DFT (PBEsol) predicts that the magnesium mercury zinc sulfide Mg2HgZnS4 (No. 121) has a heat of formation of -0.95 eV/atom.

DFT (r2SCAN) gives lithium hexafluoroplatinate(IV) (No. 225) a heat of formation of -2.04 eV/atom.

PET-OMat-S (machine-learned potential) gives CaRhBi2 intermetallic (No. 129) a heat of formation of -0.45 eV/atom.

r2SCAN+rVV10 predicts that TiTe2 (P63mc) has a heat of formation of -0.82 eV/atom. Measurements on TiTe2 (P-3m1) find a formation enthalpy of -50.9 kcal/mol.

MS-B86bl predicts that GaB4As2P2Sb (No. 1) has a heat of formation of -0.09 eV/atom.

DFT (r2SCAN) gives TaAl4 intermetallic (No. 87) a heat of formation of -0.19 eV/atom.

r2SCAN+rVV10 predicts that the titanium platinum silicide TiPtSi (No. 216) has a heat of formation of -1.04 eV/atom.

DFT (r2SCAN) predicts that CsBC4N4 (No. 88) has a heat of formation of -0.04 eV/atom.